First-principles data

Within DFT (PBEsol), Mg2Cd4Y3Ag3 (Imm2) is found to have a cell volume V of 500.8 Å³, a number of atoms in the cell of 24 and a volume per atom of 20.87 Å³.